Calculated properties

formula & space group & functional & result \\
\hline
tetragonal barium peroxide & - & MACE-MPA-0 (machine-learned potential) & unit cell volume (6 atoms) 104.4 Å³ \\
Ni$_2$GaSi$_2$ & P4/mmm, No. 123 & r²SCAN & cell volume (Z = 1) 62.55 Å³ \\
Ir2WO6 & P2/c & B3LYP & cell volume V 403.6 Å³; number of atoms in the cell 36 \\
AgCuO2 & C2/m & r²SCAN & conventional cell volume (8 atoms) 99.52 Å³; volume per atom 12.44 Å³ \\
ScPd$_4$AuGe & P4/mmm, No. 123 & r²SCAN & volume of the unit cell (7 atoms) 114.1 Å³; volume per atom 16.30 Å³ \\
LaZnAl$_2$Ga & I4mm, No. 107 & vdW-DF-C09 & unit cell volume (10 atoms) 197.0 Å³; volume per atom 19.70 Å³ \\
In$_4$S$_3$SeTe$_2$ & R3m, No. 160 & r2SCAN+D3(BJ) & unit cell volume (hexagonal axes) 769.2 Å³; number of atoms in the cell 30 \\
CaIrCoSi2 & I-4m2 & optB88-vdW & unit cell volume (10 atoms) 161.8 Å³ \\